## RhW [No. 51]
GGA-PBEsol results
volume of the unit cell (4 atoms): 57.84 Å³
volume per atom: 14.46 Å³

## CdCu2GeTe4 [No. 40]
MACE-MPA-0 (machine-learned potential) results
volume of the conventional unit cell (Z = 4): 964.2 Å³

## ZnPtV6 [No. 200]
r²SCAN results
unit cell volume: 107.8 Å³
number of formula units Z: 1
volume per atom: 13.48 Å³

## SnSi3O8 [No. 10]
PW91 results
unit cell volume: 109.0 Å³
number of formula units Z: 1